DFT results

* Fr2NaAsI6 [Fm-3m]: DD-RSH-CAM with spin-orbit coupling calculated E_g^dir − E_g (DD-RSH-CAM) 0.23 eV
* ZnBe(SeCN)4 [#81]: DD-RSH-CAM with spin-orbit coupling calculated E_g^dir − E_g (DD-RSH-CAM) 0.10 eV
* cadmium phosphorus triselenide [#148]: DD-RSH-CAM with spin-orbit coupling calculated E_g^dir − E_g (DD-RSH-CAM) 0.21 eV
* NaVO3 [Pc]: DD-RSH-CAM calculated E_g^dir − E_g (DD-RSH-CAM) 0.00 eV
* MgZn2S3 [#44]: DD-RSH-CAM with spin-orbit coupling calculated E_g^dir − E_g (DD-RSH-CAM) 0.00 eV
* CsMgSb [P63/mmc]: DD-RSH-CAM with spin-orbit coupling calculated E_g^dir − E_g (DD-RSH-CAM) 0.00 eV
* MgSiTe5 [#82]: DD-RSH-CAM with spin-orbit coupling calculated E_g^dir − E_g (DD-RSH-CAM) 0.06 eV
* ordered Rb1.5K0.5NaP [#164]: DD-RSH-CAM with spin-orbit coupling calculated E_g^dir − E_g (DD-RSH-CAM) 0.00 eV
* cubic magnesium silicide: DD-RSH-CAM calculated E_g^dir − E_g (DD-RSH-CAM) 1.87 eV
* PbMgI4 [#10]: DD-RSH-CAM with spin-orbit coupling calculated E_g^dir − E_g (DD-RSH-CAM) 0.26 eV
* AcZn3N3 [#176]: DD-RSH-CAM with spin-orbit coupling calculated E_g^dir − E_g (DD-RSH-CAM) 0.00 eV
* SnBrF [#62]: DD-RSH-CAM with spin-orbit coupling calculated E_g^dir − E_g (DD-RSH-CAM) 0.04 eV
* ZnAl2Sb2Te [#44]: DD-RSH-CAM with spin-orbit coupling calculated E_g^dir − E_g (DD-RSH-CAM) 0.42 eV
* Ca2(CN2)Te [#10]: DD-RSH-CAM with spin-orbit coupling calculated E_g^dir − E_g (DD-RSH-CAM) 0.00 eV
* CaInI3 [Cmcm]: DD-RSH-CAM with spin-orbit coupling calculated E_g^dir − E_g (DD-RSH-CAM) 0.16 eV
* calcium magnesium nitride [#164]: DD-RSH-CAM calculated E_g^dir − E_g (DD-RSH-CAM) 0.00 eV